compound & case & functional & remark & result \\
\hline
amorphous InGaZnO4 & Ni on In's site, mean over sites, Fermi level at the valence band's top, against fcc Ni and tetragonal In & DFT-r2SCAN & the same calculation in HSE06 failed its lab check; a learned potential made the glass & E$_{form}$ for charge state +1 2.36 eV; E$_{form}$ for charge state 0 2.49 eV; E$_{form}$ for charge state -1 3.45 eV \\
amorphous Y2O3 & interstitial Ag, mean over sites, Fermi level at the valence band's top, against fcc Ag & DFT-r2SCAN & the same calculation in HSE06 failed its lab check; a learned potential made the glass & E$_{form}$ for charge state +3 -1.50 eV; E$_{form}$ for charge state +2 -1.20 eV; E$_{form}$ for charge state +1 -0.67 eV; E$_{form}$ for charge state 0 2.39 eV; E$_{form}$ for charge state -1 5.09 eV \\
amorphous WO3 & interstitial Na, mean over sites, Fermi level at the valence band's top, against bcc Na & DFT-r2SCAN & the same calculation in HSE06 failed its lab check; a learned potential made the glass & E$_{form}$ for charge state +1 -5.57 eV; E$_{form}$ for charge state 0 -3.03 eV \\
a-O$_{63.64}$La$_{18.18}$Si$_{18.18}$ & H in an interstitial position, mean of the individual site values, E$_F$ at the valence band top, Δμ = 0 relative to the H$_2$ molecule & DFT-HSE06 & this method failed its lab check; a learned potential made the glass & E$_{form}$ for charge state +1 -3.27 eV; E$_{form}$ for charge state 0 1.84 eV; E$_{form}$ for charge state -1 4.28 eV \\
a-Al$_{50}$N$_{50}$ & substitutional Cl impurity at the N site, averaged over sites, E$_F$ = E$_{VBM}$, relative to Cl$_2$ and N$_2$ molecules & DFT-r2SCAN & the same calculation in HSE06 failed its lab check in oxides; a learned potential made the glass & E$_{form}$ for charge state +2 -0.04 eV; E$_{form}$ for charge state +1 1.72 eV; E$_{form}$ for charge state 0 3.45 eV \\
a-O$_{63.64}$Zr$_{18.18}$Al$_{18.18}$ & vacant O site, mean of the individual site values, E$_F$ at the valence band top, Δμ = 0 relative to the O$_2$ molecule & DFT-r2SCAN & the same calculation in HSE06 failed its lab check; a learned potential made the glass & E$_{form}$ for charge state +2 -0.14 eV; E$_{form}$ for charge state +1 3.01 eV; E$_{form}$ for charge state 0 6.25 eV; E$_{form}$ for charge state -1 10.27 eV; E$_{form}$ for charge state -2 14.20 eV \\
amorphous GeO2 & interstitial F, mean over sites, Fermi level at the valence band's top, against F2 molecules & DFT-r2SCAN & the same calculation in HSE06 failed its lab check; a learned potential made the glass & E$_{form}$ for charge state 0 -0.56 eV; E$_{form}$ for charge state -1 0.36 eV \\
a-O$_{71.43}$Ta$_{28.57}$ & substitutional Na impurity at the Ta site, site-averaged, E$_F$ at the VBM, referenced to bcc Na and bcc Ta & DFT-r2SCAN & the same calculation in HSE06 failed its lab check; a learned potential made the glass & E$_{form}$ for charge state -2 11.50 eV; E$_{form}$ for charge state -3 13.05 eV; E$_{form}$ for charge state -4 14.03 eV \\